Computed values

SnCd₅STeSe₄ [Cm], on the lattice of Pb5SnSTeSe4 | PBEsol | mean distance to the nearest neighbour: 2.618 Å | mean distance from the Cd site to its 6 nearest neighbours: 3.080 Å
CuNi₂Ru [P-6m2], +1% biaxial strain in the (11-20) plane, other dimensions held | r2SCAN | mean distance to the nearest neighbour: 2.532 Å | shortest distance from Ru to its first shell of neighbours: 2.535 Å | longest distance from Ru to its first shell of neighbours: 2.594 Å
V₂OH₂F₂ [C2/c], +1.2% shear strain between [010] and [001] | HSE06 | mean distance to the nearest neighbour: 1.847 Å | shortest distance from O to its first shell of neighbours: 1.757 Å | longest distance from O to its first shell of neighbours: 1.758 Å
Al₃Pd₂Y [P6/mmm], +3% biaxial strain in the (10-10) plane, other dimensions held | r2SCAN | mean distance to the nearest neighbour: 2.741 Å | shortest distance from Al to its first shell of neighbours: 2.662 Å | longest distance from Al to its first shell of neighbours: 2.761 Å
MoRb₂F₆ [P-3m1], on the lattice of Cs2MoF6 | r2SCAN | mean distance to the nearest neighbour: 2.230 Å | mean distance from the Rb site to its 12 nearest neighbours: 3.173 Å
Mo3SnS7Te [P3m1], +1% uniaxial strain along [1-100], other dimensions held | r2SCAN+D3(BJ) | mean distance to the nearest neighbour: 2.479 Å | shortest distance from Te to its first shell of neighbours: 2.704 Å | longest distance from Te to its first shell of neighbours: 2.710 Å
Al₂Nb₆C [Immm], on the lattice of V6Al2C | PBEsol | mean distance to the nearest neighbour: 2.143 Å | mean distance from the Nb site to its first shell of neighbours: 2.001 Å
GaB₂As₃ [Imm2], on the lattice of GaB2P3 | PBEsol | mean distance to the nearest neighbour: 2.034 Å | mean distance from the As site to its first shell of neighbours: 1.999 Å
VBr3, sheet | r2SCAN | mean distance to the nearest neighbour: 2.535 Å | height between the outermost atoms: 2.918 Å | lattice constant a: 6.558 Å | mean distance from the Br site to its 2 nearest neighbours: 2.535 Å
BaSrPd2P2 [P-3m1], (11-20) surface, 8.3 Å film | r2SCAN | mean distance to the nearest neighbour: 2.621 Å | distance between the film's outermost nuclei: 6.586 Å | shortest distance between two atoms: 2.326 Å
IrLi₂Na₂O₄(001) [C2/m], 12.0 Å film | r2SCAN | mean distance to the nearest neighbour: 2.000 Å | distance between the film's outermost nuclei: 10.33 Å | shortest distance between two atoms: 1.824 Å
vanadium tetraphosphide (VP₄) [C2/c], (001) surface plane, 10.8 Å film | r2SCAN | mean distance to the nearest neighbour: 2.214 Å | distance between the film's outermost nuclei: 9.235 Å | shortest distance between two atoms: 2.183 Å
LaSbO4 [I41/a], (001) surface, 11.6 Å film | HSE06 | mean distance to the nearest neighbour: 1.980 Å | distance between the film's outermost nuclei: 10.65 Å | shortest distance between two atoms: 1.875 Å
CsYTeSe [R3m], on the lattice of CsAcTeSe | r2SCAN | mean distance to the nearest neighbour: 3.301 Å | mean distance from the Y site to its 6 nearest neighbours: 3.139 Å
ZnNiCoTi(110) [F-43m], 8.1 Å film | r2SCAN | mean distance to the nearest neighbour: 2.407 Å | distance between the film's outermost nuclei: 6.522 Å | shortest distance between two atoms: 2.324 Å
Hf₂SiGe [Amm2], on the lattice of Ti2SiGe | r2SCAN | mean distance to the nearest neighbour: 2.481 Å | mean distance from the Hf site to its 7 nearest neighbours: 2.664 Å